DFT results

crystal  space group  system  functional  remark  result
LaSnSbO6  No. 149  -  MACE-MPA-0 (machine-learned potential)  -  volume 15 Å³/atom
RaAlSiH  No. 156  -  r2SCAN  -  median energy of the optical transitions 3.087 eV
BaMn2Ti2O7  No. 44  -  r2SCAN+U  -  electrons per atom (filled shells, O 2p) 5.1; band centre from the valence band top (filled shells, O 2p) -3.59 eV
La2HfCo9  No. 166  -  r2SCAN  -  states at Fermi level with spin-orbit coupling 0.92 per eV per atom; cohesive energy with spin-orbit coupling 4.58 eV/atom
MgBe7Te8  No. 36  -  HSE06  -  calculated band gap 3.0 eV
Ni3Au2Sn2  No. 166  -  r2SCAN  -  mean Bader charge (Ni) -0.12 e; mean Bader charge (Au) -0.41 e; mean Bader charge (Sn) 0.59 e
Ba2Sn3O8  C2/m  holes  r2SCAN + SOC  -  Seebeck coefficient at 300 K (doping 1e+18 per cm³) 662 μV/K; Seebeck coefficient at 300 K (doping 1e+19 per cm³) 464 μV/K; Seebeck coefficient at 300 K (doping 1e+20 per cm³) 267 μV/K; Seebeck coefficient at 300 K (doping 1e+21 per cm³) 84 μV/K
WTeSe  P-6m2  at 600 K  r2SCAN+rVV10  -  cubic forces at classical thermal displacements percent of harmonic 19; four phonon percent of heat carrying phonons scattering 7; tunnelling percent of conductivity 0.00
BiMnWO6  No. 9  -  r2SCAN+U  -  mean on site force constant (Bi) 149 N/m; mean on site force constant (Mn) 314 N/m; mean on site force constant (W) 591 N/m; mean on site force constant (O) 205 N/m
NiPd2Zn3  P4/mmm  -  r2SCAN  -  quadrupole coupling size (Pd) 81.0 MHz; highest NQR line (Pd) 24.3 MHz
MnGeO4  Cmmm  at 600 K  r2SCAN+U  -  frequency below which heat is carried in 100 nm grains (50%) 176 cm-1; frequency below which heat is carried in 100 nm grains (90%) 387 cm-1
Mg15CrSi8O32  C2/m  -  r2SCAN0  the magnetic order is undecided  net moment 0.1 μB/atom
AlAs/Al0.9375Ga0.0625P heterostructure (substrate: GaAs0.75P0.25(001))  -  -  HSE06 + SOC  -  electron barrier from the first layer into the second -0.320 eV; hole barrier from the first layer into the second 0.411 eV; calculated first layer's gap 1.888 eV; calculated second layer's gap 1.980 eV
WCo3  I4/mmm  -  r2SCAN  -  electrons per atom (filled shells, W 5d) 5.0; band centre from the Fermi level (filled shells, W 5d) -3.49 eV; electrons per atom (filled shells, Co 3d) 7.8; band centre from the Fermi level (filled shells, Co 3d) -2.19 eV
Sn2H2Cl4  No. 14  ε_biax = +2% in the (001) plane  HSE06  -  calculated band gap 4.4 eV
K5LiBi2  No. 194  -  r2SCAN+rVV10  -  field gradient Vzz (Li) -0.29 ×10²¹ V/m²; field gradient's asymmetry (Li) 0.00; quadrupole coupling size (Li) 0.277 MHz; highest NQR line (Li) 0.138 MHz; field gradient Vzz (Bi) -3.54 ×10²¹ V/m²; field gradient's asymmetry (Bi) 0.00